Calculated properties

compound; space group; theory; result
Bi2V3S6; P63/mcm; r²SCAN; bulk modulus 56 GPa
Pt2FeAl; Pmmn; r²SCAN; "states at Fermi level with spin-orbit coupling 0.40 per eV per atom; cohesive energy with spin-orbit coupling 5.28 eV/atom"